DFT results

| Formula | Space group | Method | Result |
|---|---|---|---|
| C₂InLa₆Sb | Fm3̄m | r2SCAN | unit-cell volume 1138 Å³; number of atoms in the cell 40 |
| Cu₃Li₄ | I4/mmm | HSE12s | unit-cell volume (14 atoms) 208.4 Å³ |
| Pb3Ga5 | C222 | LDA | unit-cell volume (Z = 2) 355.8 Å³; volume per atom 22.23 Å³ |
| Lu₂O₄Ra | Cmcm | r2SCAN | unit-cell volume 434.3 Å³; number of formula units Z 4; volume per atom 15.51 Å³ |
| In₃Mg₃Y₂ | Pmmm | r2SCAN | unit-cell volume (8 atoms) 193.1 Å³ |
| Pb₂SSe₂Sn | P3̄m1 | MACE-MPA-0 (machine-learned potential) | unit-cell volume (Z = 1) 170.4 Å³ |
| Sr2BN2I | R-3m | PBEsol | unit-cell volume (hexagonal axes, 18 atoms) 409.9 Å³; volume per atom 22.77 Å³ |
| Br₁₀Cs₄I₂Sn₃ | C2/m | r²SCAN+rVV10 | unit-cell volume (Z = 2) 1454 Å³ |